First-principles data

formula & symmetry & method & result \\
\hline
Li3Sb (lithium antimonide) & Fm-3m & AM05 & unit-cell volume 277.9 Å³; number of formula units Z 4 \\
YAu & Cmcm & HSE06 & unit cell volume (Z = 4) 191.7 Å³; volume per atom 23.97 Å³ \\